Simulation summary

monoclinic CsNiBr$_{4}$ (C2/m, #12) by r2SCAN+U+rVV10 → volume of the unit cell 761.5 Å³, number of formula units Z 4, volume per atom 31.73 Å³
tetragonal ordered LiTa$_{0.5}$Nb$_{0.5}$RhIn (P$\bar{4}$m2, #115) by HSEsol → volume of the unit cell 242.2 Å³, number of atoms in the cell 16
Mn2InSn (I4mm) by r²SCAN → volume of the unit cell 158.9 Å³, number of formula units Z 2, volume per atom 19.86 Å³
tetragonal C$_{3}$Si$_{2}$ (I4$_{1}$/amd, #141) by optB88-vdW → volume of the unit cell (20 atoms) 190.4 Å³, volume per atom 9.520 Å³
hexagonal Mg$_{3}$CuGa$_{3}$Ge$_{2}$ (P$\bar{6}$2m, #189) by r²SCAN → volume of the unit cell (9 atoms) 156.1 Å³
B1 CsBr by GGA-PBEsol → volume of the unit cell 371.4 Å³, number of formula units Z 4, volume per atom 46.42 Å³
trigonal GeBi$_{4}$Te$_{7}$ (P$\bar{3}$m1, #164) by rev-vdW-DF2 → volume of the unit cell (Z = 1) 399.3 Å³
Mg2Zn3S3Se2 (R3m) by r²SCAN → volume of the unit cell (hexagonal axes) 661.7 Å³, number of atoms in the cell 30
orthorhombic Hf$_{3}$N$_{4}$ (Cmmm, #65) by GGA-PBE → volume of the unit cell (14 atoms) 184.5 Å³, volume per atom 13.18 Å³
monoclinic Ga(CO$_{3}$)F (P2$_{1}$/c, #14) by r2SCAN+rVV10 → volume of the unit cell (Z = 4) 242.4 Å³, volume per atom 10.10 Å³
perovskite MgNi$_{3}$C by HSEsol → volume of the unit cell (5 atoms) 52.55 Å³, volume per atom 10.51 Å³
Ta4GaB (P4/mcc) by r²SCAN → volume of the unit cell 182.4 Å³, number of formula units Z 2
Ta3C2N (Ama2) by GGA-PBEsol → volume of the unit cell (24 atoms) 281.6 Å³, volume per atom 11.73 Å³
tetragonal MoTaV$_{2}$Ge$_{2}$ (P4mm, #99) by LAK → volume of the unit cell (Z = 1) 92.31 Å³, volume per atom 15.39 Å³
orthorhombic LuCuO$_{2}$ (Pnma, #62) by r²SCAN → volume of the unit cell 209.3 Å³, number of atoms in the cell 16
hexagonal SrCuGe (P6$_{3}$/mmc, #194) by r²SCAN → volume of the unit cell (6 atoms) 140.2 Å³
tetragonal Sn$_{2}$HfO$_{4}$ (P4$_{2}$/mbc, #135) by B3LYP → volume of the unit cell 506.2 Å³, number of atoms in the cell 28
monoclinic ordered BiSbTe$_{0.5}$Se$_{2.5}$ (Pm, #6) by PBE+D3(BJ) → volume of the unit cell 281.4 Å³, number of atoms in the cell 10
hexagonal Hf$_{3}$PtAl$_{3}$Si$_{2}$ (P$\bar{6}$2m, #189) by SCAN+rVV10 → volume of the unit cell 146.8 Å³, number of atoms in the cell 9
orthorhombic Ni$_{4}$AgIn (Cmmm, #65) by HSE → volume of the unit cell 156.7 Å³, number of atoms in the cell 12
monoclinic Na$_{2}$MgZrSeS$_{3}$ (Pm, #6) by GGA-PBEsol → volume of the unit cell (8 atoms) 163.9 Å³
monoclinic BaRh(PO$_{4}$)$_{2}$ (C2/m, #12) by r²SCAN → volume of the unit cell (Z = 2) 324.5 Å³
W2ReS6 (tungsten rhenium sulfide) (Cm, No. 8) by rev-vdW-DF2 → volume of the unit cell (Z = 2) 318.2 Å³
elpasolite K$_{2}$NaAlH$_{6}$ by DFT-LDA → volume of the unit cell 465.8 Å³, number of formula units Z 4, volume per atom 11.65 Å³